Calculated properties

Pd<sub>2</sub>IrSiTe<sub>2</sub> [Pnma] | r2SCAN | density 9.83 g/cm³ | energy above competing phases 116 meV/atom | cohesive energy 4.49 eV/atom | states at Fermi level 0.39 per eV per atom
Hf<sub>4</sub>Ru<sub>3</sub>Rh [I4/mmm] | r2SCAN | states at the Fermi level 0.49 per eV per atom
Ce<sub>6</sub>N<sub>5</sub> [C2/m] | r2SCAN | nearest neighbours (Ce–N) 2.44 Å
ordered Sn<sub>0.5</sub>Si<sub>0.5</sub>F<sub>3</sub> [C2/c] | r2SCAN | mean Bader charge (Sn) 1.72 e | mean Bader charge (Si) 3.41 e | mean Bader charge (F) -0.86 e
Ba19In9N9 [C2/m] | r2SCAN+rVV10 | plasma frequency 0.65 eV | rms Fermi velocity 1.20 ×10⁵ m/s | resistivity times mean free path 161 ×10⁻¹⁶ Ω m² | lowest plasma frequency 0.32 eV | highest plasma frequency 0.99 eV | resistivity times mean free path along best axis 76.0 ×10⁻¹⁶ Ω m²
BaAg<sub>2</sub>AlS<sub>4</sub> [I222] | r2SCAN | electrons per atom (filled shells, Ag 4d) 9.7 | band centre from the Fermi level (filled shells, Ag 4d) -3.71 eV | electrons per atom (filled shells, Ba 5p) 6.0 | band centre from the Fermi level (filled shells, Ba 5p) -12.09 eV | electrons per atom (filled shells, Al 3p) 1.7 | electrons per atom (filled shells, S 3p) 5.0
PmTb<sub>3</sub>S<sub>6</sub> [P2<sub>1</sub>/m] | HSE06 (remark: 4f levels left out) | calculated band gap 1.83 eV
PdC<sub>10</sub>N<sub>2</sub>H<sub>10</sub>Cl<sub>6</sub> [P-1] | r2SCAN+rVV10 | elastic constant (C24) 9.8 GPa | elastic constant (C25) 0.6 GPa | elastic constant (C26) 6.6 GPa | elastic constant (C34) 3.7 GPa | elastic constant (C35) -3.8 GPa | elastic constant (C36) 0.6 GPa